MoV2O6 (P2_1/c); PBE+U; unit cell volume (Z = 2) 195.8 Å³
Al2MgSe3S (Cm); DFT-HSE06; unit cell volume (14 atoms) 341.8 Å³
Bi-I; SCAN; volume of the conventional unit cell (hexagonal axes, 6 atoms) 208.3 Å³
In3AlP4 (P-4m2); DFT-PBEsol; volume of the conventional unit cell (8 atoms) 192.3 Å³
MnLi2O3 (R-3m); r²SCAN+U; unit cell volume (hexagonal axes) 1213 Å³; number of formula units Z 18; volume per atom 11.23 Å³
KSb5S8 (Pc); AM05; conventional cell volume (Z = 4) 1468 Å³
PbIn3Ni4TiZr3Li3 (R3m); DFT-HSE06; unit-cell volume (hexagonal axes) 725.8 Å³; number of atoms in the cell 45
PtLa (Cmcm); DFT-HSE06; volume of the unit cell 202.3 Å³; number of atoms in the cell 8
PuCd2Cs3Cl9 (P-3m1); r²SCAN+U; cell volume 474.0 Å³; number of formula units Z 1; volume per atom 31.60 Å³
GaTi4C3 (P6_3/mmc); GFN1-xTB (tight binding); unit cell volume 181.3 Å³; number of atoms in the cell 16
Ti5Co4Au (P4/mmm); DFT-r2SCAN; unit-cell volume 140.6 Å³; number of atoms in the cell 10
Pb6S5 (C2/m); r²SCAN+rVV10; volume of the conventional unit cell (Z = 2) 599.3 Å³; volume per atom 27.24 Å³
PbO2 (I41/amd); DFT-r2SCAN; cell volume V 192.1 Å³; number of formula units Z 4
AlCuTe2 (I-42d); DFT-PBE; volume of the conventional unit cell (16 atoms) 448.5 Å³
Ni5Mg2B2Ge (P4/mbm); DFT-PBE; cell volume V 223.4 Å³; number of atoms in the cell 20; volume per atom 11.17 Å³
LiMg (R-3m); SevenNet-l3i5 (machine-learned potential); volume of the conventional unit cell (hexagonal axes) 127.3 Å³; number of atoms in the cell 6